First-principles data

compound; theory; remark; result
film of WS2(0001) on Nb2O5(100); r²SCAN+rVV10; -; "work of interfacial separation 0.39 J/m2; minimum atom–atom distance between film and substrate 2.99 Å; potential step due to the interface dipole -0.31 eV"
Ir(001)/orthorhombic perovskite-type NaTaO3(120) stack; r²SCAN+rVV10; this method failed a lab check: a work of adhesion's change between two substrates; "work of separation (WoS) 1.32 J/m2; Wad (capped at 2γ_metal) 1.32 J/m2; contact angle θ 129 deg"
film of LuIr2(111) on bcc W(111), fit 3; r²SCAN+rVV10; -; "work of interfacial separation 4.86 J/m2; minimum atom–atom distance between film and substrate 2.41 Å; V_CPD 1.24 eV"
I41/a SrMoO4(112) on I4/mmm Ca4Sb2O(001); r²SCAN+rVV10; -; "work of interfacial separation 0.649 J/m2; minimum atom–atom distance between film and substrate 2.18 Å; potential step due to the interface dipole 0.132 eV"
film of Xe(110) on CuGaS2(110); r²SCAN+rVV10; -; "work of interfacial separation 0.115 J/m2; minimum atom–atom distance between film and substrate 3.77 Å; potential step due to the interface dipole -0.0871 eV"
film of FeBO3(0001) on Sr2Si(010); r²SCAN+rVV10; -; "work of interfacial separation 2.33 J/m2; minimum atom–atom distance between film and substrate 1.73 Å; potential step due to the interface dipole 3.53 eV"
film of ErMg(111) on OsAs2(010); r²SCAN+rVV10; this method failed a lab check: work of separation; work of interfacial separation 3.64 J/m2
P63/mmc BN(0001) on Pnma SnS(100); r²SCAN+rVV10; -; "work of interfacial separation 0.32 J/m2; minimum atom–atom distance between film and substrate 3.50 Å; potential step due to the interface dipole -0.29 eV"